First-principles data

## ZrAuCu4 in P6/mmm
SevenNet-l3i5 (machine-learned potential) results
Hill-averaged shear modulus GH: 32.73 GPa
E_VRH: 90.01 GPa
C11: 184.8 GPa
C12: 109.5 GPa
C13: 81.45 GPa
C33: 169.8 GPa

## MoCo3Al2 in P4/mmm
PET-OMat-S (machine-learned potential) results
Hill-averaged shear modulus GH: 116.5 GPa
E_VRH: 292.0 GPa
C11: 339.6 GPa
C12: 110.3 GPa
C13: 150.4 GPa
C33: 278.4 GPa

## ordered Cd0.8Zn0.2S0.2Se0.8 in R3m
Stillinger-Weber (force field) results
Hill-averaged shear modulus GH: 32.19 GPa
E_VRH: 81.42 GPa
C11: 107.9 GPa
C12: 37.39 GPa
C13: 31.85 GPa
C33: 101.9 GPa

## MgLu2SiO6 in R-3
PBEsol results
Hill-averaged shear modulus GH: 75.22 GPa
E_VRH: 194.2 GPa
C11: 318.8 GPa
C12: 125.1 GPa
C13: 54.39 GPa
C33: 296.8 GPa

## HgMgSe2 in I-42d
r²SCAN results
Hill-averaged shear modulus GH: 15.30 GPa
E_VRH: 41.59 GPa
C11: 60.12 GPa
C12: 43.44 GPa
C13: 43.82 GPa
C33: 62.40 GPa

## TlHgGaF6 in P312
PBEsol results
Hill-averaged shear modulus GH: 9.35 GPa
E_VRH: 25.65 GPa
C11: 68.32 GPa
C12: 52.09 GPa

## Rb2ReI6 in Fm-3m
SevenNet-l3i5+D3(BJ) (machine-learned potential) results
remark: not the ground state
Hill-averaged shear modulus GH: 5.31 GPa
E_VRH: 14.12 GPa
C11: 17.94 GPa
C12: 11.86 GPa
C44: 7.71 GPa
ν (Hill average): 0.331

## In6As5N in P31m
PBEsol results
Hill-averaged shear modulus GH: 27.28 GPa
E_VRH: 71.59 GPa
frequency of the highest optical mode at Γ in the computed cell: 479.5 cm⁻¹
mixing enthalpy with respect to P63mc InN and P63mc InAs: 45.73 meV atom⁻¹
ν (Hill average): 0.312
empirical-model Hv: 4.120 GPa

## Ge3C5 in P1
r²SCAN results
Hill-averaged shear modulus GH: 86.90 GPa
E_VRH: 215.9 GPa
ν (Hill average): 0.242
polycrystalline longitudinal sound velocity: 7.194 km/s
vt (polycrystal): 4.195 km/s

## ordered Ta0.5Nb0.5As0.5Sb0.5 in Pmm2
PBEsol results
Hill-averaged shear modulus GH: 80.74 GPa
E_VRH: 207.5 GPa
ν (Hill average): 0.285
polycrystalline longitudinal sound velocity: 5.101 km/s
vt (polycrystal): 2.796 km/s
elastic-constant Debye temperature TD: 348.4 K

## SrCdBiH in P4/nmm
PET-OMAD-S (machine-learned potential) results
Hill-averaged shear modulus GH: 18.54 GPa
E_VRH: 47.60 GPa
C11: 75.20 GPa
C12: 22.36 GPa
C13: 26.35 GPa
C33: 41.39 GPa

## KMg4As3 in P4/mmm
PET-MAD-S 1.6+D3(BJ) (machine-learned potential) results
Hill-averaged shear modulus GH: 16.18 GPa
E_VRH: 41.05 GPa
C11: 87.68 GPa
C12: 11.68 GPa
C13: 8.16 GPa
C33: 46.64 GPa

## Li2Cd2Ag in P4/n, m/n superlattice, m = 2, n = 2
PET-MAD-S 1.6 (machine-learned potential) results
Hill-averaged shear modulus GH: 16.04 GPa
E_VRH: 42.68 GPa
ν (Hill average): 0.331
polycrystalline longitudinal sound velocity: 3.137 km/s
vt (polycrystal): 1.578 km/s
elastic-constant Debye temperature TD: 201.5 K

## Co2GeS4 in I-42m
PET-OMat-S (machine-learned potential) results
remark: doubtful: it relaxed to a cell whose proportions differ from the given one's by over 8%
Hill-averaged shear modulus GH: 16.22 GPa
E_VRH: 42.95 GPa
ν (Hill average): 0.324
polycrystalline longitudinal sound velocity: 3.953 km/s
vt (polycrystal): 2.018 km/s
elastic-constant Debye temperature TD: 252.4 K

## Ta3Zr2CN4 in P3m1
PET-OMat-S (machine-learned potential) results
Hill-averaged shear modulus GH: 154.8 GPa
E_VRH: 388.4 GPa
C11: 478.3 GPa
C12: 135.8 GPa
C13: 134.2 GPa
C33: 620.6 GPa

## Cs2ScAlC4O12 in P-1
SevenNet-0 (machine-learned potential) results
Hill-averaged shear modulus GH: 21.70 GPa
E_VRH: 56.25 GPa
ν (Hill average): 0.296
polycrystalline longitudinal sound velocity: 4.810 km/s
vt (polycrystal): 2.589 km/s
elastic-constant Debye temperature TD: 350.4 K

## Fe2PtNi9 in P4/mmm
EAM (force field) results
Hill-averaged shear modulus GH: 70.77 GPa
E_VRH: 187.2 GPa
C11: 228.1 GPa
C12: 150.5 GPa
C13: 154.3 GPa
C33: 211.8 GPa

## PoSbBr in P3m1
rev-vdW-DF2 results
Hill-averaged shear modulus GH: 15.01 GPa
E_VRH: 37.98 GPa
C11: 56.13 GPa
C12: 15.74 GPa
C13: 17.49 GPa

## SrYB2O6 in R-3
HSE06 results
Hill-averaged shear modulus GH: 34.28 GPa
E_VRH: 91.06 GPa
C11: 163.7 GPa
C12: 69.90 GPa
C13: 65.95 GPa
C33: 95.66 GPa

## CdAs2 in I4_122
PBEsol results
Hill-averaged shear modulus GH: 20.33 GPa
E_VRH: 53.03 GPa
C11: 50.88 GPa
C12: 38.74 GPa
C13: 37.00 GPa
C33: 91.16 GPa

## Ta2NbHfN4 in Pmm2
PET-OMat-S (machine-learned potential) results
Hill-averaged shear modulus GH: 207.4 GPa
E_VRH: 507.8 GPa
ν (Hill average): 0.224
polycrystalline longitudinal sound velocity: 6.755 km/s
vt (polycrystal): 4.028 km/s
elastic-constant Debye temperature TD: 593.4 K

## ScTi3Bi2P2 in P-6m2, P3m1-ordered, unlike-pair fraction 28%
PBEsol results
Hill-averaged shear modulus GH: 46.99 GPa
E_VRH: 122.4 GPa
frequency of the highest optical mode at Γ in the computed cell: 420.2 cm⁻¹
ν (Hill average): 0.302
polycrystalline longitudinal sound velocity: 4.774 km/s
vt (polycrystal): 2.540 km/s

## RhCuAl4 in P3m1
PET-OMAD-S (machine-learned potential) results
Hill-averaged shear modulus GH: 31.40 GPa
E_VRH: 85.34 GPa
C11: 165.8 GPa
C12: 60.77 GPa
C13: 75.03 GPa
C33: 153.9 GPa

## ordered Hf0.5Zr0.5NiGe2 in P4mm
MACE-MPA-0 (machine-learned potential) results
Hill-averaged shear modulus GH: 70.93 GPa
E_VRH: 177.8 GPa
C11: 210.7 GPa
C12: 83.95 GPa
C13: 93.35 GPa
C33: 139.3 GPa